GFN1-xTB (tight binding) run on boron nitride [P-6m2, No. 187], uniaxial strain ε = +0.5% along [0001] finished: lowest optical-branch frequency at the BZ center (negative for an imaginary mode) = 10.99 cm^-1
PBEsol run on ordered Ge0.75Si0.25O2 [Immm, No. 71] finished: lowest optical-branch frequency at the BZ center (negative for an imaginary mode) = 165.0 cm^-1, average lattice thermal conductivity at room temperature = 32.29 W m-1 K-1, average lattice thermal conductivity of the isotopically pure crystal at room temperature = 33.65 W m-1 K-1
PET-OMAD-S (machine-learned potential) run on TiIn3 [I4/mmm, No. 139] finished: lowest optical-branch frequency at the BZ center (negative for an imaginary mode) = 83.38 cm^-1
WC run on silicon carbide [P3m1, No. 156] finished: lowest optical-branch frequency at the BZ center (negative for an imaginary mode) = 164.4 cm^-1
MACE-MPA-0+D3(BJ) (machine-learned potential) run on Ca3Sb2S4Te2 [R-3m, No. 166] finished: lowest optical-branch frequency at the BZ center (negative for an imaginary mode) = 30.74 cm^-1
HSE06 run on SrNiZn2 [R3m, No. 160], at the lattice parameters of SrNiCu2 finished: lowest optical-branch frequency at the BZ center (negative for an imaginary mode) = 79.54 cm^-1
r2SCAN run on ordered In0.5Ga0.5As [P3m1, No. 156] finished: lowest optical-branch frequency at the BZ center (negative for an imaginary mode) = 49.23 cm^-1, average lattice thermal conductivity at room temperature = 17.83 W m-1 K-1, phonon thermal conductivity perpendicular to the c-axis at room temperature = 18.77 W m-1 K-1, κ_ph ∥ c at room temperature = 15.96 W m-1 K-1, average lattice thermal conductivity of the isotopically pure crystal at room temperature = 17.96 W m-1 K-1; vs expt.: In0.5Ga0.5As (alloy, F-43m): thermal conductivity 0.05 W/(cm K) (polycrystal, lattice part, minimum of the alloy series)
r2SCAN run on Sc2IrCu [Fm-3m, No. 225], +2.4% biaxial strain parallel to (110) finished: lowest optical-branch frequency at the BZ center (negative for an imaginary mode) = 85.58 cm^-1
vdW-DF-cx run on ordered Rb2S0.5Se0.5 [P4/mmm, No. 123], (001)-plane biaxial strain: +1%, cell clamped out of plane finished: lowest optical-branch frequency at the BZ center (negative for an imaginary mode) = 46.24 cm^-1
PBEsol run on In3Ga3Sb2P4 [Cm, No. 8], (001)-plane biaxial strain: +1.6%, cell clamped out of plane finished: lowest optical-branch frequency at the BZ center (negative for an imaginary mode) = 34.03 cm^-1
BEEF-vdW run on Ba2ZrPdO6 [Fm-3m, No. 225] finished: lowest optical-branch frequency at the BZ center (negative for an imaginary mode) = 101.0 cm^-1
HISS run on ordered Mg0.5Zn0.5S [I-42d, No. 122], uniaxial strain ε = +1% along [110] finished: lowest optical-branch frequency at the BZ center (negative for an imaginary mode) = 108.7 cm^-1
SevenNet-l3i5 (machine-learned potential) run on ordered Zn0.75Cd0.25S [Amm2, No. 38] finished: lowest optical-branch frequency at the BZ center (negative for an imaginary mode) = 31.71 cm^-1
PBEsol run on Co5Ni [P4/mmm, No. 123], at the lattice parameters of Rh5Ni finished: lowest optical-branch frequency at the BZ center (negative for an imaginary mode) = 78.46 cm^-1
HSEsol run on MoPt2-type VPt2 [Immm], -2.25% biaxial strain in the (010) plane finished: lowest optical-branch frequency at the BZ center (negative for an imaginary mode) = 115.2 cm^-1
PET-OMAD-S (machine-learned potential) run on MgHfIrGa [F-43m, No. 216] finished: lowest optical-branch frequency at the BZ center (negative for an imaginary mode) = 124.9 cm^-1
HSE06 run on Sn4CdTe5 [I4/m] finished: lowest optical-branch frequency at the BZ center (negative for an imaginary mode) = -36.71 cm^-1
PET-MAD-S 1.6 (machine-learned potential) run on tricopper silicide [Pm-3m, No. 221], at the lattice parameters of Cu3Ge finished: lowest optical-branch frequency at the BZ center (negative for an imaginary mode) = 131.1 cm^-1
PBEsol run on Ti2RhNiSb2 [R3m, No. 160] finished: lowest optical-branch frequency at the BZ center (negative for an imaginary mode) = 98.28 cm^-1
PBEsol run on wurtzite cadmium sulfide finished: lowest optical-branch frequency at the BZ center (negative for an imaginary mode) = 43.96 cm^-1
rVV10 run on tantalum disulfide [R-3m, No. 166], uniaxial strain ε = -0.8% along [1-100] finished: lowest optical-branch frequency at the BZ center (negative for an imaginary mode) = 205.3 cm^-1
SevenNet-l3i5 (machine-learned potential) run on Ti4V [I4/m, No. 87] finished: lowest optical-branch frequency at the BZ center (negative for an imaginary mode) = 91.69 cm^-1
rev-vdW-DF2 run on CuAgCdSiS2Te2 [C2, No. 5] finished: lowest optical-branch frequency at the BZ center (negative for an imaginary mode) = -36.90 cm^-1
PBEsol run on ScAlSi2 [P-3m1, No. 164] finished: lowest optical-branch frequency at the BZ center (negative for an imaginary mode) = 113.4 cm^-1
SG4 run on ordered In0.2Ga0.8P0.6Sb0.4 [R3m, No. 160], +3% biaxial strain parallel to (0001) (remark: doubtful: differences from other cells or methods may come from unequal k-meshes, smearings or other settings) finished: lowest optical-branch frequency at the BZ center (negative for an imaginary mode) = 33.83 cm^-1
MACE-MPA-0 (machine-learned potential) run on LaYBi2 [R-3m, No. 166] finished: lowest optical-branch frequency at the BZ center (negative for an imaginary mode) = 79.36 cm^-1
HSE06 run on Zn4SnSb [P4/mmm, No. 123] finished: lowest optical-branch frequency at the BZ center (negative for an imaginary mode) = 26.76 cm^-1
MACE-MPA-0 (machine-learned potential) run on Pd2In3 [P-3m1, No. 164] finished: lowest optical-branch frequency at the BZ center (negative for an imaginary mode) = 77.97 cm^-1
r2SCAN run on Sr4Au4BiSb3 [P-43m, No. 215] finished: lowest optical-branch frequency at the BZ center (negative for an imaginary mode) = 21.72 cm^-1
r2SCAN run on CaCu2Sn2 [C2/m, No. 12], uniaxial strain ε = -0.5% along [001] finished: lowest optical-branch frequency at the BZ center (negative for an imaginary mode) = 95.67 cm^-1
r2SCAN run on Hf2GeTiO8 [Cmm2] finished: lowest optical-branch frequency at the BZ center (negative for an imaginary mode) = 85.21 cm^-1, mean electronic dielectric constant ε_∞ = 4.908, direction-averaged n(0) = 2.215
PBEsol run on Ta2W2Cu [C2/m, No. 12], at the lattice parameters of Ta2W2Mo finished: lowest optical-branch frequency at the BZ center (negative for an imaginary mode) = 64.11 cm^-1